Computed values

Sc(NO3)3 (P2_1/c, No. 14) / r2SCAN+rVV10 shifted to the HSE06 gap / lowest photon energy with direct absorption coefficient α_dir ≥ 1 μm⁻¹ 5.27 eV / calculated optical absorption onset relative to Eg 0.13 eV / lowest photon energy with direct absorption coefficient α_dir ≥ 10 μm⁻¹ 5.80 eV / direct optical absorption coefficient α at λ = 589 nm 0.00 per μm / maximum theoretical PV efficiency for a 0.5-micrometer-thick absorber (direct absorption only) 0.0 %
Nb2P4O15 (P2_1, No. 4) / r2SCAN shifted to the HSE06 gap / lowest photon energy with direct absorption coefficient α_dir ≥ 1 μm⁻¹ 5.42 eV / calculated optical absorption onset relative to Eg 0.08 eV / lowest photon energy with direct absorption coefficient α_dir ≥ 10 μm⁻¹ 5.69 eV / direct optical absorption coefficient α at λ = 589 nm 0.00 per μm / maximum theoretical PV efficiency for a 0.5-micrometer-thick absorber (direct absorption only) 0.0 %
MgSbO2Cl (P2_1/m, No. 11) / r2SCAN+rVV10 shifted to the HSE06 gap / lowest photon energy with direct absorption coefficient α_dir ≥ 1 μm⁻¹ 4.77 eV / calculated optical absorption onset relative to Eg 0.47 eV / lowest photon energy with direct absorption coefficient α_dir ≥ 10 μm⁻¹ 5.04 eV / direct optical absorption coefficient α at λ = 589 nm 0.00 per μm / maximum theoretical PV efficiency for a 0.5-micrometer-thick absorber (direct absorption only) 0.0 %
RbNa2GaI4 (P2/m, No. 10) / r2SCAN+rVV10 shifted to the HSE06 gap / lowest photon energy with direct absorption coefficient α_dir ≥ 1 μm⁻¹ 3.77 eV / calculated optical absorption onset relative to Eg 0.13 eV / lowest photon energy with direct absorption coefficient α_dir ≥ 10 μm⁻¹ 4.11 eV / direct optical absorption coefficient α at λ = 589 nm 0.00 per μm / maximum theoretical PV efficiency for a 0.5-micrometer-thick absorber (direct absorption only) 0.4 %
K3Ge2Nb3O13 (P-62m, No. 189) / r2SCAN shifted to the HSE06 gap / lowest photon energy with direct absorption coefficient α_dir ≥ 1 μm⁻¹ 4.45 eV / calculated optical absorption onset relative to Eg 0.49 eV / lowest photon energy with direct absorption coefficient α_dir ≥ 10 μm⁻¹ 4.56 eV / direct optical absorption coefficient α at λ = 589 nm 0.00 per μm / maximum theoretical PV efficiency for a 0.5-micrometer-thick absorber (direct absorption only) 0.0 %
K3HBrCl (P2_1/m, No. 11) / r2SCAN+rVV10 shifted to the HSE06 gap / lowest photon energy with direct absorption coefficient α_dir ≥ 1 μm⁻¹ 5.20 eV / calculated optical absorption onset relative to Eg 0.44 eV / lowest photon energy with direct absorption coefficient α_dir ≥ 10 μm⁻¹ 5.28 eV / direct optical absorption coefficient α at λ = 589 nm 0.00 per μm / maximum theoretical PV efficiency for a 0.5-micrometer-thick absorber (direct absorption only) 0.0 %
RbNaZrBr6 (P-31c) / r2SCAN+rVV10 shifted to the HSE06 gap / lowest photon energy with direct absorption coefficient α_dir ≥ 1 μm⁻¹ 4.19 eV / calculated optical absorption onset relative to Eg 0.04 eV / lowest photon energy with direct absorption coefficient α_dir ≥ 10 μm⁻¹ 4.27 eV / direct optical absorption coefficient α at λ = 589 nm 0.00 per μm / maximum theoretical PV efficiency for a 0.5-micrometer-thick absorber (direct absorption only) 0.0 %
C23H18Ag2N12 (P1) / r2SCAN+rVV10 shifted to the HSE06 gap / lowest photon energy with direct absorption coefficient α_dir ≥ 1 μm⁻¹ 3.60 eV / calculated optical absorption onset relative to Eg 0.03 eV / lowest photon energy with direct absorption coefficient α_dir ≥ 10 μm⁻¹ 4.75 eV / direct optical absorption coefficient α at λ = 589 nm 0.00 per μm / maximum theoretical PV efficiency for a 0.5-micrometer-thick absorber (direct absorption only) 0.7 %
Na2Pb(OH)6 (R-3, No. 148) / r2SCAN+rVV10 shifted to the HSE06 gap / lowest photon energy with direct absorption coefficient α_dir ≥ 1 μm⁻¹ 4.15 eV / calculated optical absorption onset relative to Eg 0.15 eV / lowest photon energy with direct absorption coefficient α_dir ≥ 10 μm⁻¹ 4.68 eV / direct optical absorption coefficient α at λ = 589 nm 0.00 per μm / maximum theoretical PV efficiency for a 0.5-micrometer-thick absorber (direct absorption only) 0.0 %
C27H26O5S (P1, No. 1) / r2SCAN+rVV10 shifted to the HSE06 gap / lowest photon energy with direct absorption coefficient α_dir ≥ 1 μm⁻¹ 4.65 eV / calculated optical absorption onset relative to Eg 0.07 eV / lowest photon energy with direct absorption coefficient α_dir ≥ 10 μm⁻¹ 5.18 eV / direct optical absorption coefficient α at λ = 589 nm 0.00 per μm / maximum theoretical PV efficiency for a 0.5-micrometer-thick absorber (direct absorption only) 0.0 %
C17H15ClO3S (P-1, No. 2) / r2SCAN+rVV10 shifted to the HSE06 gap / lowest photon energy with direct absorption coefficient α_dir ≥ 1 μm⁻¹ 4.25 eV / calculated optical absorption onset relative to Eg 0.02 eV / lowest photon energy with direct absorption coefficient α_dir ≥ 10 μm⁻¹ 4.36 eV / direct optical absorption coefficient α at λ = 589 nm 0.00 per μm / maximum theoretical PV efficiency for a 0.5-micrometer-thick absorber (direct absorption only) 0.0 %
yttrium oxyselenide (Y2O2Se) (I4/mmm, No. 139) / r2SCAN shifted to the HSE06 gap / lowest photon energy with direct absorption coefficient α_dir ≥ 1 μm⁻¹ 3.46 eV / calculated optical absorption onset relative to Eg 0.50 eV / lowest photon energy with direct absorption coefficient α_dir ≥ 10 μm⁻¹ 3.53 eV / direct optical absorption coefficient α at λ = 589 nm 0.00 per μm / maximum theoretical PV efficiency for a 0.5-micrometer-thick absorber (direct absorption only) 1.2 %
Fr3HI2 (P-3m1) / r2SCAN+rVV10 shifted to the HSE06 gap / lowest photon energy with direct absorption coefficient α_dir ≥ 1 μm⁻¹ 3.93 eV / calculated optical absorption onset relative to Eg 0.29 eV / lowest photon energy with direct absorption coefficient α_dir ≥ 10 μm⁻¹ 4.34 eV / direct optical absorption coefficient α at λ = 589 nm 0.00 per μm / maximum theoretical PV efficiency for a 0.5-micrometer-thick absorber (direct absorption only) 0.1 %
C11H17NO5 (P2_1, No. 4) / r2SCAN+rVV10 shifted to the HSE06 gap / lowest photon energy with direct absorption coefficient α_dir ≥ 1 μm⁻¹ 5.15 eV / calculated optical absorption onset relative to Eg 0.03 eV / lowest photon energy with direct absorption coefficient α_dir ≥ 10 μm⁻¹ 7.50 eV / direct optical absorption coefficient α at λ = 589 nm 0.00 per μm / maximum theoretical PV efficiency for a 0.5-micrometer-thick absorber (direct absorption only) 0.0 %
LiCoF4 (P21/c) / r2SCAN+U shifted to the HSE06 gap / lowest photon energy with direct absorption coefficient α_dir ≥ 1 μm⁻¹ 4.42 eV / calculated optical absorption onset relative to Eg 0.01 eV / lowest photon energy with direct absorption coefficient α_dir ≥ 10 μm⁻¹ 4.46 eV / direct optical absorption coefficient α at λ = 589 nm 0.00 per μm / maximum theoretical PV efficiency for a 0.5-micrometer-thick absorber (direct absorption only) 0.0 %
Rb2TeF6 (I4/m, No. 87) / r2SCAN shifted to the HSE06 gap / lowest photon energy with direct absorption coefficient α_dir ≥ 1 μm⁻¹ 5.53 eV / calculated optical absorption onset relative to Eg 0.07 eV / lowest photon energy with direct absorption coefficient α_dir ≥ 10 μm⁻¹ 5.54 eV / direct optical absorption coefficient α at λ = 589 nm 0.00 per μm / maximum theoretical PV efficiency for a 0.5-micrometer-thick absorber (direct absorption only) 0.0 %
Na2PbHgF8 (P2/m, No. 10) / r2SCAN shifted to the HSE06 gap / lowest photon energy with direct absorption coefficient α_dir ≥ 1 μm⁻¹ 4.50 eV / calculated optical absorption onset relative to Eg 0.46 eV / lowest photon energy with direct absorption coefficient α_dir ≥ 10 μm⁻¹ 4.90 eV / direct optical absorption coefficient α at λ = 589 nm 0.00 per μm / maximum theoretical PV efficiency for a 0.5-micrometer-thick absorber (direct absorption only) 0.0 %
C15H13NO7S (P-1, No. 2) / r2SCAN+rVV10 shifted to the HSE06 gap / lowest photon energy with direct absorption coefficient α_dir ≥ 1 μm⁻¹ 3.15 eV / calculated optical absorption onset relative to Eg 0.05 eV / lowest photon energy with direct absorption coefficient α_dir ≥ 10 μm⁻¹ 3.17 eV / direct optical absorption coefficient α at λ = 589 nm 0.00 per μm / maximum theoretical PV efficiency for a 0.5-micrometer-thick absorber (direct absorption only) 3.0 %
C11H16O2S5 (P2_1, No. 4) / r2SCAN+rVV10 shifted to the HSE06 gap / lowest photon energy with direct absorption coefficient α_dir ≥ 1 μm⁻¹ 3.22 eV / calculated optical absorption onset relative to Eg 0.01 eV / lowest photon energy with direct absorption coefficient α_dir ≥ 10 μm⁻¹ 3.26 eV / direct optical absorption coefficient α at λ = 589 nm 0.00 per μm / maximum theoretical PV efficiency for a 0.5-micrometer-thick absorber (direct absorption only) 2.7 %
NaBa3Y3Si6O20 (Ama2, No. 40) / r2SCAN shifted to the HSE06 gap / lowest photon energy with direct absorption coefficient α_dir ≥ 1 μm⁻¹ 6.95 eV / calculated optical absorption onset relative to Eg 0.47 eV / lowest photon energy with direct absorption coefficient α_dir ≥ 10 μm⁻¹ 7.72 eV / direct optical absorption coefficient α at λ = 589 nm 0.00 per μm / maximum theoretical PV efficiency for a 0.5-micrometer-thick absorber (direct absorption only) 0.0 %
Rb4U3PuO12 (I4/mmm, No. 139) / r2SCAN+U shifted to the HSE06 gap / lowest photon energy with direct absorption coefficient α_dir ≥ 1 μm⁻¹ 3.15 eV / calculated optical absorption onset relative to Eg 0.31 eV / lowest photon energy with direct absorption coefficient α_dir ≥ 10 μm⁻¹ 4.45 eV / direct optical absorption coefficient α at λ = 589 nm 0.00 per μm / maximum theoretical PV efficiency for a 0.5-micrometer-thick absorber (direct absorption only) 2.7 %
K2SrPuF8 (I-4m2, No. 119) / r2SCAN shifted to the HSE06 gap / lowest photon energy with direct absorption coefficient α_dir ≥ 1 μm⁻¹ 6.05 eV / calculated optical absorption onset relative to Eg 2.13 eV / lowest photon energy with direct absorption coefficient α_dir ≥ 10 μm⁻¹ 6.14 eV / direct optical absorption coefficient α at λ = 589 nm 0.00 per μm / maximum theoretical PV efficiency for a 0.5-micrometer-thick absorber (direct absorption only) 0.0 %
SrDySi4N7 (P6_3mc, No. 186) / r2SCAN shifted to the HSE06 gap (remark: 4f levels left out) / lowest photon energy with direct absorption coefficient α_dir ≥ 1 μm⁻¹ 4.72 eV / calculated optical absorption onset relative to Eg 0.56 eV / lowest photon energy with direct absorption coefficient α_dir ≥ 10 μm⁻¹ 5.32 eV / direct optical absorption coefficient α at λ = 589 nm 0.00 per μm / maximum theoretical PV efficiency for a 0.5-micrometer-thick absorber (direct absorption only) 0.0 %
NaSrI2Br (P2_1/m, No. 11) / r2SCAN shifted to the HSE06 gap+SOC / lowest photon energy with direct absorption coefficient α_dir ≥ 1 μm⁻¹ 4.71 eV / calculated optical absorption onset relative to Eg 0.19 eV / lowest photon energy with direct absorption coefficient α_dir ≥ 10 μm⁻¹ 5.45 eV / direct optical absorption coefficient α at λ = 589 nm 0.00 per μm / maximum theoretical PV efficiency for a 0.5-micrometer-thick absorber (direct absorption only) 0.0 %